AgVF6 (C2/m), (100) surface, 11.8 Å film / HSE06 hybrid DFT / calculated E_gap 2.1 eV
orthorhombic strontium arsenide (Pnma, #62), 300 K / r²SCAN+rVV10 / lattice thermal conductivity κL 1.5 W/(m·K) / monoisotopic lattice thermal conductivity 1.5 W/(m·K) / phonon thermal conductivity for a grain size of 100 nm 1.2 W/(m·K) / thermal diffusivity α (lattice only) 1.2 mm²/s / volumetric heat capacity at constant volume 1.27 MJ/(m³ K) / heat-capacity-weighted anharmonic linewidth (% of frequency) 1.8
tetragonal CrFeNi2 (P4/mmm, #123) / r2SCAN meta-GGA / bulk resistivity times mean free path along the axis where the product is largest 19.4 ×10⁻¹⁶ Ω m² / degree of spin polarization of the current 23 %
tetragonal Rb2KTcO4 (100) (I-4, #82), 9.5-Å-thick slab / SCAN+rVV10 / surface electron affinity χ 2.7 eV
tetragonal Ag3BiO3 (I41, #80), Bi-site Co, Wyckoff position 8b at (0.1, 0.78, 0.63) / r²SCAN with HSE06 band edges (remark: further charges may be stable) / unpaired electron number in the q = 0 state 4 / unpaired electron number in the q = -1 state 3 / unpaired electron number in the q = -3 state 3
monoclinic C12H13BrO3 (P21, #4) / r²SCAN+rVV10 / E_hull 213 meV atom⁻¹ / cohesive energy per atom 4.81 eV per atom / density ρ 1.79 g cm⁻³
monoclinic Ga2AlTe3 (C2/m, #12) / DD-r²SCANH with spin-orbit coupling / calculated E_gap 2.2 eV
orthorhombic RbHg2BSe4 (I222, #23) / HSE06 hybrid DFT / calculated Eg (direct) 1.52 eV / calculated band gap with SOC 1.40 eV / calculated smallest direct gap including spin–orbit coupling (SOC) 1.48 eV
amorphous Si92Al8 oxynitride with 33% N / a learned potential / density ρ 2.591 g cm⁻³ / total atom concentration 77.791 atoms/nm³ / coordination number averaged over all cations 4.001
cubic AgCo5S8 (F-43m, #216) / r2SCAN meta-GGA / net magnetization 0.1 Bohr magnetons per atom
orthorhombic AgInTeS4 (Imma, #74) / r2SCAN meta-GGA / me* along b 0.17 m_e / electron effective mass along [001] 0.42 m_e / electron effective mass along the a axis 0.48 m_e
tetragonal Sc3ZrCu2 (P4mm, #99) / r2SCAN meta-GGA / unscreened free-carrier plasma energy ħω_p 2.87 eV / smallest principal Drude plasma energy ħω_p 2.02 eV / lowest plasmon frequency 13.52 eV / Q_LSP (−ε′/ε″) at 633 nm 0.21 / solar absorptance of an opaque sample 41 % / luminous transmittance of a 10 nm thick film 28 %